When Ga1 Nb1 Pt1 (F-43m) is calculated with r2SCAN, the ΔHf is -0.72 eV per atom.
When Ba1 In4 Ir1 (Pmma) is calculated with r2SCAN, the ΔHf is -0.48 eV per atom.
When La2 Na1 O11 Sb3 (Pn-3) is calculated with r2SCAN, the ΔHf is -2.29 eV per atom.
When Al1 Au1 O2 (Pna2_1) is calculated with vdW-DF-C09 (remark: doubtful: it includes the strain energy of another functional's geometry), the ΔHf is -1.73 eV per atom.